Calculated properties

[r2SCAN] CuAg2AsO4 in P1: elastic constant C11 = 112 GPa, elastic constant C12 = 77.2 GPa, elastic constant C13 = 75.0 GPa, elastic constant C22 = 110 GPa, elastic constant C23 = 65.8 GPa, elastic constant C33 = 85.7 GPa
[r2SCAN] TiZrSi in P4/nmm: elastic constant C11 = 188 GPa, elastic constant C12 = 134 GPa, elastic constant C13 = 72.1 GPa, elastic constant C33 = 304 GPa, elastic constant C44 = 91.4 GPa, elastic constant C66 = 130 GPa
[r2SCAN] CrNdOSe2 in C2/m: elastic constant C44 = 59.3 GPa, elastic constant C55 = 44.0 GPa, elastic constant C66 = 64.8 GPa, elastic constant C15 = -2.4 GPa, elastic constant C25 = -9.0 GPa, elastic constant C35 = 2.6 GPa
[r2SCAN] AlGaRh2Ni2Ti2 in P-4m2: elastic constant C11 = 244 GPa, elastic constant C12 = 172 GPa, elastic constant C13 = 169 GPa, elastic constant C33 = 263 GPa, elastic constant C44 = 96.1 GPa, elastic constant C66 = 145 GPa
[r2SCAN+U+rVV10] FeCs2Cl4 in I4/mmm: elastic constant C11 = 42.6 GPa, elastic constant C12 = 12.9 GPa, elastic constant C13 = 13.0 GPa, elastic constant C33 = 46.3 GPa, elastic constant C44 = 2.3 GPa, elastic constant C66 = 16.4 GPa
[r2SCAN+U] Cr5Sr9O18 in Cmc21: elastic constant C44 = 77.9 GPa, elastic constant C55 = 62.1 GPa, elastic constant C66 = 61.3 GPa
[r2SCAN] Zr4C2ON in P2/m: elastic constant C44 = 160 GPa, elastic constant C55 = 161 GPa, elastic constant C66 = 154 GPa, elastic constant C15 = -17.6 GPa, elastic constant C25 = 17.1 GPa, elastic constant C35 = 2.7 GPa
[r2SCAN] Fe2GeS4 in Pnma: elastic constant C11 = 110 GPa, elastic constant C12 = 42.3 GPa, elastic constant C13 = 43.4 GPa, elastic constant C22 = 114 GPa, elastic constant C23 = 36.2 GPa, elastic constant C33 = 136 GPa
[r2SCAN] MnSr2S3 in Pnma: elastic constant C44 = 28.7 GPa, elastic constant C55 = 31.4 GPa, elastic constant C66 = 36.6 GPa
[r2SCAN] Al3Ni6Mg in P21/m: elastic constant C11 = 269 GPa, elastic constant C12 = 130 GPa, elastic constant C13 = 82.1 GPa, elastic constant C22 = 253 GPa, elastic constant C23 = 98.7 GPa, elastic constant C33 = 301 GPa
[r2SCAN+rVV10] Bi4Ba3Li4 in Immm: elastic constant C11 = 66.8 GPa, elastic constant C12 = 23.9 GPa, elastic constant C13 = 15.9 GPa, elastic constant C22 = 51.7 GPa, elastic constant C23 = 9.0 GPa, elastic constant C33 = 70.5 GPa
[r2SCAN] Nb4Rh5In in P4/mmm: elastic constant C11 = 352 GPa, elastic constant C12 = 130 GPa, elastic constant C13 = 170 GPa, elastic constant C33 = 340 GPa, elastic constant C44 = 104 GPa, elastic constant C66 = 43.3 GPa